Calculations on GaAlO3 [R32] with r2SCAN yield a specific heat capacity at 300 K of 0.603 kJ/(kg K).

Calculations on La3YO6 [Ia-3] with r2SCAN yield a specific heat capacity at 300 K of 0.359 kJ/(kg K).